DFT results

crystal; symmetry; method; mean atomic volume [Å^3/atom]
potassium calcium magnesium fluoride K₂CaMgF₆; Fm3̄m; PET-MAD-S 1.6 (machine-learned potential); 14.7
Th2CCl3; C2/m; r2SCAN+rVV10; 25.6
LiNi3O4; Pm-3m; r²SCAN; 8.5
Hf₂Fe₂CoIrAl₂; P4̄m2; r²SCAN; 13.9